First-principles data

| Formula | Symmetry | Functional | Remark | Result |
|---|---|---|---|---|
| FePdS2 | P-6m2, #187 | HISS | doubtful | conventional cell volume (4 atoms) 70.20 Å³; volume per atom 17.55 Å³ |
| Zr2Ru3In2 | I4/mmm, #139 | r2SCAN | - | volume of the unit cell 249.6 Å³; number of formula units Z 2 |
| pyrite-type RhSe2 | Pa-3 | PET-OMAD-S (machine-learned potential) | - | volume of the unit cell 214.5 Å³; number of formula units Z 4; volume per atom 17.88 Å³ |
| Cs3Au3Sb2 | Cmcm, #63 | r2SCAN | - | volume of the unit cell 1302 Å³; number of atoms in the cell 32 |